At the r2SCAN+rVV10 level, InAs(110) covered by Co$_{2}$Si(001) (remark: this method failed a lab check: work of separation) shows a work of separation of 2.15 J/m².